Computed values

crystal; symmetry; functional; result
Ba2Pd2SeS3; Pm; HSE06; "unit cell volume 212.8 Å³; number of atoms in the cell 8"
Ag2Te3; C2; r²SCAN+rVV10; "unit cell volume (Z = 2) 282.5 Å³; volume per atom 28.25 Å³"